Calculated properties

r2SCAN meta-GGA run on Np2Rh2In (space group P4/mbm) (remark: other calculations of this phase find no net moment) finished: magnetic moment = 7.12 μB/formula unit
r2SCAN meta-GGA run on Mn3CuC (space group Pm-3m) finished: magnetic moment per formula unit = 0.00 μB
r2SCAN+rVV10 run on TaSbO4 (space group Pnna) finished: total spin moment = 0.00 μB per formula unit
HSE06 hybrid DFT run on cesium sodium hafnium fluoride (CsNaHfF6) (space group R3) finished: total magnetic moment = 0.00 μB per formula unit
EV93 run on intermetallic MnPd6In (space group Cmmm) (remark: another spin order may be lower) finished: net moment per formula unit = 4.75 μB
r2SCAN meta-GGA run on Ti3VIr2O (space group Fd-3m) finished: net magnetic moment = 0.00 μB/formula unit
HSEsol run on CoCrAs2 (space group Pmn21) finished: net magnetic moment = 3.53 μB/formula unit
r2SCAN meta-GGA run on intermetallic BaGaSn (space group P6_3/mmc) finished: total spin moment = 0.00 μB per formula unit
r2SCAN+U+rVV10 run on perovskite yttrium scandate finished: total magnetic moment per formula unit = 0.00 μB
r2SCAN meta-GGA run on intermetallic Nb2IrZn3 (space group P6_3/mmc) finished: net moment per formula unit = 0.00 μB
DFT (PBE) run on intermetallic HfV3Mn12 (space group Pmm2) (remark: another spin order may be lower) finished: total spin moment per formula unit = 7.7 μB
r2SCAN meta-GGA run on barium hafnium phosphide (BaHfP2) (space group R-3m) finished: magnetic moment per formula unit = 0.00 μB
r2SCAN+rVV10 run on zirconium disulfide (ZrS2) (space group Fd-3m) finished: total magnetic moment per formula unit = 0.00 μB
r2SCAN meta-GGA run on intermetallic Ba12Zn6Al (space group Im-3) finished: magnetic moment = 0.98 μB/formula unit
r2SCAN-L run on titanium vanadium nitride (Ti3VN4) (space group Pm-3m) finished: total magnetic moment per formula unit = 0.00 μB
r2SCAN meta-GGA run on silver copper vanadium telluride (Ag3Cu3V2Te8) (space group R3m) finished: net magnetic moment = 0.00 μB per formula unit